First-principles data

compound & space group & system & functional & energy of the lowest unoccupied d state relative to the CBM (G0W0 on HSE06) [eV] \\
\hline
MnNa$_{2}$Se$_{2}$ & Ibam, no. 72 & start: HSE06 & spin-polarised G₀W₀@HSE06 & 1.02 \\